Task: estimate the DFT-r2SCAN result for CaSnB<sub>2</sub>S<sub>6</sub> (R-3) (at a temperature of 300 K).
Answer: cubic anharmonic force as a percentage of the harmonic force at classical thermal displacements 18, percentage contribution of four-phonon processes to the scattering of heat-carrying phonons 16 and coherences' conductivity κ<sub>C</sub> as a percentage of total lattice thermal conductivity 9

Q: What does DFT-r2SCAN give for Ti4NbIn3 (I4/mmm)?
A: The product of resistivity and electron mean free path along the least favourable axis is 51.8 ×10⁻¹⁶ Ω m².

Task: estimate the vdW-DF-cx result for BaScMg<sub>2</sub>In<sub>2</sub> (P-3m1).
Answer: ΔE<sub>f</sub> -0.33 eV/atom

Task: estimate the r2SCAN with HSE06 band edges result for the germanium(110)/LaPt<sub>5</sub> interface (remark: this method failed its lab check).
Answer: barrier height Φ<sub>Bn</sub> 0.68 eV and barrier height Φ<sub>Bp</sub> -0.03 eV